Calculated properties

Crystal & Symmetry & Functional & Result \\
\hline
K$_3$(SeO$_4$)F & No. 140 & r2SCAN + SOC & valence-band spin-splitting energy 0.00 meV; valence-band spin-splitting constant 0.00 eV Å; SOC-induced conduction-band spin splitting 0.00 meV; spin-splitting coefficient α$_{CB}$ 0.00 eV Å \\
RbCoIrCl$_6$ & No. 5 & r2SCAN+U+rVV10 & energy above hull (E$_{hull}$) 28 meV atom⁻¹; calculated density 3.74 g/cm^3; formation energy E$_f$ calculated with spin–orbit coupling (SOC) -1.153 eV/atom \\